Calculated properties

At the r²SCAN level, Y3NbPd12 (P4/mmm) shows an Y 4d orbital occupancy per atom of 2.0, a centroid of the occupied Y 4d PDOS (E_F = 0) of -2.89 eV, a Nb 4d orbital occupancy per atom of 4.0, a centroid of the occupied Nb 4d PDOS (E_F = 0) of -3.32 eV, a Pd 4d orbital occupancy per atom of 9.3 and a centroid of the occupied Pd 4d PDOS (E_F = 0) of -2.94 eV.
At the r²SCAN level, CaCuZn (Pmma) shows an imaginary part of the dielectric constant due to interband transitions at 0.5 eV of 46, an imaginary part of the dielectric constant due to interband transitions at 0.75 eV of 32, an imaginary part of the dielectric constant due to interband transitions at 1 eV of 19, an imaginary part of the dielectric constant due to interband transitions at 1.25 eV of 17, an imaginary part of the dielectric constant due to interband transitions at 1.5 eV of 13 and an imaginary part of the dielectric constant due to interband transitions at 2 eV of 5.4.
At the r²SCAN level, MnCoSi₂ (P2₁) shows an elastic modulus c11 of 353 GPa, an elastic modulus c12 of 127 GPa, an elastic modulus c13 of 134 GPa, an elastic modulus c22 of 395 GPa, an elastic modulus c23 of 125 GPa and an elastic modulus c33 of 344 GPa.
According to r2SCAN + spin-orbit coupling, Ag₂CdSnSe₃S (Cm) has a valence-band spin-splitting energy of 8 meV, a k-linear spin-splitting coefficient of the valence band of 0.35 eV Å, a spin splitting of the conduction band of 4 meV and a spin-splitting parameter α of the conduction band of 0.52 eV Å.
According to r2SCAN+U, CaLaFeSnO₆ (Pc) (remark: without LO-TO splitting) has an ω_max(Γ) of 693 cm⁻¹.
At the TPSSh level, Ga₂InAsS₃ (Cm) shows a theoretical E_g^dir of 1.456 eV.
According to r2SCAN+rVV10 shifted to the HSE06 gap, C10H10N2O8 (P-1) has a refractive index n at 51° from [010] (λ = 589 nm) of 1.53, a refractive index n at 46° from [010] (λ = 589 nm) of 1.94 and a refractive index n for 589 nm light polarised at 28° to the c axis of 2.06.
At the r2SCAN+U level, Mn₂(CO₃)₃ (P1̄) shows a hole mass along an axis tilted 9° from [11̄0] of 2.8 m₀, a hole mass along an axis tilted 18° from [101] of 10 m₀ and a hole mass along an axis tilted 18° from [111̄] of 24 m₀.
According to PBEsol+D3(BJ), RbKAg₂Cl₆ (P1̄) (pressurized to 4 GPa) has a theoretical bandgap of 0.00 eV.
According to DFT-LDA, C40 VSi₂ (P6₂22) (+2% uniaxial strain parallel to [0001]) has a N(E) within ~0.2 eV of E_F of 0.621 states/eV per atom.
According to HSE, interstitial Ca in Ca3WO6 (P21/c) (remark: further charges may be stable) has a spectral width of the emission at T = 300 K (h⁺ capture, initial q = +1) of 0.70 eV.
At the GGA-PBEsol level, B4P2AsSb (Pmm2) (at 15 GPa) (remark: without LO-TO splitting) shows an ω_max(Γ) of 817 cm⁻¹.
According to r2SCAN with HSE06 band edges, F on S's site in HgZnS2 (Pmn21) (site 2a at 0 0.11 0.61, in the growth that favours it most) has a formation energy at the VBM for charge state +1 of -0.26 eV, a formation energy at the VBM for charge state 0 of 1.22 eV and a formation energy at the VBM for charge state -1 of 2.06 eV.
According to r²SCAN, Y₃Ru₂Ga₃ (Cmcm) has an EFG V_zz (Ru) of 4.94 ×10²¹ V/m², a Ru-site field-gradient asymmetry parameter of 0.12, a modulus of the ruthenium nuclear quadrupole coupling e²Qq/h of 55.0 MHz and a highest zero-field quadrupole resonance frequency of the Ru nuclei of 16.4 MHz.
At the r2SCAN with HSE06 band edges level, a substitutional chlorine impurity at the oxygen site in Mg₂(BO₃)F (Pnma) (4c site (0.03, 0.25, 0.86), most favorable growth conditions for this defect) shows a formation energy at the VBM for charge state +1 of -1.14 eV, a formation energy at the VBM for charge state 0 of 3.89 eV and a formation energy at the VBM for charge state -1 of 8.42 eV.
According to r²SCAN, Li₂InAlSe₄ (I4̄) has a mass per unit volume of 3.959 g/cm^3, a nearest-neighbor distance averaged over all atoms of 2.461 Å, a unit-cell parameter a of 5.932 Å, a lattice parameter c of 11.24 Å and an avg. NN distance at the Li site (4 neighbors) of 2.557 Å.